{"formula": "Cs2VF4", "sg": "I4/mmm", "xc": "r2SCAN+U shifted to the HSE06 gap", "direct optical absorption onset E_onset at 1 μm⁻¹ [eV]": 4.38, "calculated absorption onset relative to the band gap [eV]": 0.72, "direct optical absorption onset E_onset at 10 μm⁻¹ [eV]": 5.73, "linear absorption coefficient (direct transitions, 589 nm) [per μm]": 0.00, "maximum theoretical PV efficiency for a 0.5-micrometer-thick absorber (direct absorption only) [%]": 0.0}